Simulation summary

Nb6HI11 [Pccn] was studied in r²SCAN+rVV10, where its EFG Vzz (H) equals 0.096 ×10²¹ V/m², its EFG asymmetry parameter η at the H site equals 0.92, its magnitude of e²qQ/h at the H site equals 0.0066 MHz and its highest pure quadrupole resonance frequency of hydrogen equals 0.0065 MHz.
CsRbNbF6 [P-31c, No. 163] was studied in r²SCAN, where its EFG Vzz (Cs) equals 11.9 ×10²¹ V/m², its EFG asymmetry parameter η at the Cs site equals 0.00, its magnitude of e²qQ/h at the Cs site equals 0.987 MHz, its highest pure quadrupole resonance frequency of cesium equals 0.212 MHz, its EFG Vzz (Rb) equals 4.17 ×10²¹ V/m² and its EFG asymmetry parameter η at the Rb site equals 0.00.
NaHfVSe4 [Cm, No. 8] was studied in r²SCAN+rVV10, where its EFG Vzz (Na) equals -0.56 ×10²¹ V/m², its EFG asymmetry parameter η at the Na site equals 0.39, its magnitude of e²qQ/h at the Na site equals 1.40 MHz, its highest pure quadrupole resonance frequency of sodium equals 0.717 MHz, its EFG Vzz (Hf) equals -4.87 ×10²¹ V/m² and its EFG asymmetry parameter η at the Hf site equals 0.41.
Fr2Cd2O3 [C2/m, No. 12] was studied in r²SCAN, where its EFG Vzz (Fr) equals -20.4 ×10²¹ V/m², its EFG asymmetry parameter η at the Fr site equals 0.99, its EFG Vzz (Cd) equals 11.5 ×10²¹ V/m² and its EFG asymmetry parameter η at the Cd site equals 0.06.
Within r²SCAN, SrCaSi [P4/nmm, No. 129] is found to have an EFG Vzz (Sr) of -1.81 ×10²¹ V/m², an EFG asymmetry parameter η at the Sr site of 0.00, a magnitude of e²qQ/h at the Sr site of 13.3 MHz, a highest pure quadrupole resonance frequency of strontium of 2.22 MHz, an EFG Vzz (Ca) of 0.61 ×10²¹ V/m² and an EFG asymmetry parameter η at the Ca site of 0.00.
PaSnI6 [C2/m, No. 12] was studied in r²SCAN+rVV10, where its EFG Vzz (Sn) equals 6.28 ×10²¹ V/m² and its EFG asymmetry parameter η at the Sn site equals 0.09.
Within r²SCAN, YScTi2Ge2 [P4mm] is found to have an EFG Vzz (Y) of -3.89 ×10²¹ V/m², an EFG asymmetry parameter η at the Y site of 0.00, an EFG Vzz (Sc) of -1.49 ×10²¹ V/m², an EFG asymmetry parameter η at the Sc site of 0.00, a magnitude of e²qQ/h at the Sc site of 7.95 MHz and a highest pure quadrupole resonance frequency of scandium of 1.70 MHz.
Within r²SCAN+U, K2TlNpCl6 [P21/c, No. 14] is found to have an EFG Vzz (K) of 1.15 ×10²¹ V/m², an EFG asymmetry parameter η at the K site of 0.89, a magnitude of e²qQ/h at the K site of 1.68 MHz, a highest pure quadrupole resonance frequency of potassium of 0.944 MHz, an EFG Vzz (Tl) of -3.70 ×10²¹ V/m² and an EFG asymmetry parameter η at the Tl site of 0.43.
Within r²SCAN+rVV10, KGdMnS3 [Cmcm, No. 63] is found to have an EFG Vzz (K) of -0.144 ×10²¹ V/m², an EFG asymmetry parameter η at the K site of 0.46, a magnitude of e²qQ/h at the K site of 0.210 MHz, a highest pure quadrupole resonance frequency of potassium of 0.109 MHz, an EFG Vzz (Gd) of 9.95 ×10²¹ V/m² and an EFG asymmetry parameter η at the Gd site of 0.44.
Within r²SCAN+rVV10, Cs2NiMnS4 [Fddd] is found to have an EFG Vzz (S) of -6.17 ×10²¹ V/m², an EFG asymmetry parameter η at the S site of 0.17, a magnitude of e²qQ/h at the S site of 10.4 MHz and a highest pure quadrupole resonance frequency of sulfur of 5.21 MHz.
CsTl2AgCl4 [Cmcm, No. 63] was studied in r²SCAN+rVV10, where its EFG Vzz (Ag) equals 1.24 ×10²¹ V/m² and its EFG asymmetry parameter η at the Ag site equals 0.68.
Within r²SCAN+rVV10, RbCuHgSe2 [P2/c, No. 13] is found to have an EFG Vzz (Rb) of 2.69 ×10²¹ V/m², an EFG asymmetry parameter η at the Rb site of 0.20, a magnitude of e²qQ/h at the Rb site of 8.67 MHz, a highest pure quadrupole resonance frequency of rubidium of 4.36 MHz, an EFG Vzz (Cu) of -8.96 ×10²¹ V/m² and an EFG asymmetry parameter η at the Cu site of 0.41.